Computed values

CrSeI (#59), start: HSE06
functional: spin-polarised G₀W₀@HSE06 (with r2SCAN+U's spin-orbit coupling added)
band gap by G0W0 from HSE06 with spin-orbit coupling: 1.32 eV
splitting of the conduction edge between the spins by G0W0 from HSE06 with spin-orbit coupling: 1.35 eV
margin from the conduction edge up to the lowest empty d level by G0W0 from HSE06 with spin-orbit coupling: 0.00 eV